Computed values

Calculations on B1 Ba1 F10 P1 in P-62m, #189 with PET-OMAD-S (machine-learned potential) yield a cell volume V (Z = 3) of 579.3 Å³. Calculations on Al4 As7 In4 Sb1 in R3m, #160 with DFT-r2SCAN yield a cell volume V (hexagonal axes) of 1265 Å³ and a number of formula units Z of 3.